Calculated properties

We ran SG4 on rhombohedral Cr3C2 (space group No. 167) and found that its unit cell volume (hexagonal axes, 30 atoms) is 274.4 Å³.
When cubic MnGe (space group No. 198) is calculated with DFT-PBEsol, the unit cell volume is 102.7 Å³, the number of formula units Z is 4 and the volume per atom is 12.84 Å³.
We ran SCAN on cubic TaIr3H (space group No. 221) and found that its unit cell volume (Z = 1) is 60.30 Å³.
We ran r2SCAN+rVV10 on monoclinic BiAuTeSe (space group No. 8) and found that its unit cell volume (Z = 2) is 210.6 Å³ and its volume per atom is 26.33 Å³.
We ran DFT-r2SCAN on Rh3IrB3 (space group R-3) and found that its unit cell volume (hexagonal axes, 42 atoms) is 462.8 Å³.
We ran DFT-r2SCAN on tetragonal H2Si3O6 (space group No. 96) and found that its unit cell volume is 501.2 Å³, its number of formula units Z is 4 and its volume per atom is 11.39 Å³.
We ran DFT-PBEsol on Sn4SeS3 (space group Pm-3m) and found that its unit cell volume is 194.9 Å³, its number of atoms in the cell is 8 and its volume per atom is 24.36 Å³.
When InGa3NAs3 (space group Cm) is calculated with DFT-r2SCAN, the unit cell volume is 333.2 Å³, the number of atoms in the cell is 16 and the volume per atom is 20.82 Å³.
When monoclinic RbVO2(SeO4)·3H2O (space group No. 4) is calculated with DFT-r2SCAN, the unit cell volume (Z = 2) is 412.2 Å³.
When monoclinic ZrReSn2S8 (space group No. 12) is calculated with r2SCAN+D3(BJ)-ATM+SOC, the unit cell volume (Z = 2) is 543.7 Å³.
When Ca2YSnN (space group P4/mmm) is calculated with DFT-r2SCAN, the unit cell volume (5 atoms) is 112.8 Å³.
We ran DFT-r2SCAN on orthorhombic YWN3 (space group No. 40) and found that its unit cell volume is 295.8 Å³ and its number of atoms in the cell is 20.
We ran DFT (LDA) on rhombohedral In4Te3 (space group No. 166) and found that its unit cell volume (hexagonal axes, Z = 3) is 599.1 Å³ and its volume per atom is 28.53 Å³.
We ran WC on orthorhombic AlIn2GaTe3Se (space group No. 71) and found that its unit cell volume (16 atoms) is 424.9 Å³.
When monoclinic TiGeSi (space group No. 15) is calculated with MACE-MPA-0 (machine-learned potential), the unit cell volume (Z = 4) is 180.4 Å³.
When Mg6MnO8 (space group Fm-3m) is calculated with DFT-r2SCAN, the unit cell volume (60 atoms) is 585.0 Å³.
When K2NiC25N(PF6)F4 (space group P1) is calculated with r2SCAN+rVV10, the unit cell volume is 1018 Å³ and the number of formula units Z is 2.
We ran SCAN+rVV10 on L12 VNi3 (space group Pm-3m) and found that its unit cell volume is 43.25 Å³ and its number of formula units Z is 1.
When rhombohedral BaPbTi2O6 (space group No. 160) is calculated with SevenNet-l3i5+D3(BJ) (machine-learned potential), the unit cell volume (hexagonal axes) is 384.7 Å³, the number of formula units Z is 3 and the volume per atom is 12.82 Å³.
When Y2Cu2P3 (space group C2/m) is calculated with DFT-r2SCAN, the unit cell volume is 502.0 Å³, the number of atoms in the cell is 28 and the volume per atom is 17.93 Å³.
We ran DFT-r2SCAN on monoclinic TiV6Al2 (space group No. 12) and found that its unit cell volume (18 atoms) is 261.9 Å³.
We ran DFT-r2SCAN on tetragonal SrAuSn (space group No. 129) and found that its unit cell volume is 170.9 Å³ and its number of formula units Z is 2.
When RhCuIn3 (space group I4mm) is calculated with DFT-PBEsol, the unit cell volume (Z = 2) is 179.9 Å³.
When HfTi2ZrO8 (space group Amm2) is calculated with PET-MAD-S 1.6 (machine-learned potential), the unit cell volume is 253.6 Å³, the number of formula units Z is 2 and the volume per atom is 10.57 Å³.
When trigonal NaTlTiCl6 (space group No. 149) is calculated with r2SCAN+rVV10, the unit cell volume (9 atoms) is 252.5 Å³ and the volume per atom is 28.06 Å³.
When trigonal Ir3RhPt2 (space group No. 156) is calculated with MACE-MPA-0 (machine-learned potential), the unit cell volume is 88.83 Å³ and the number of atoms in the cell is 6.
We ran r2SCAN+U+rVV10 on monoclinic TlMnFe2Br8 (space group No. 8) and found that its unit cell volume is 745.0 Å³, its number of atoms in the cell is 24 and its volume per atom is 31.04 Å³.
We ran DFT-HSE06 on tetragonal LiInSn2N4 (space group No. 121) and found that its unit cell volume (Z = 2) is 226.7 Å³ and its volume per atom is 14.17 Å³.
We ran r2SCAN+rVV10 on monoclinic Rh2Pt7 (space group No. 12) and found that its unit cell volume (Z = 2) is 267.3 Å³.
When RuAl7 (space group P4/mmm) is calculated with DFT-r2SCAN, the unit cell volume (8 atoms) is 120.5 Å³.
When AgIrS2 (space group R3m) is calculated with DFT-HSE06, the unit cell volume (hexagonal axes, 12 atoms) is 221.9 Å³ and the volume per atom is 18.49 Å³.
We ran AM05 on tetragonal TaCo2Al (space group No. 123) and found that its unit cell volume is 49.72 Å³ and its number of atoms in the cell is 4.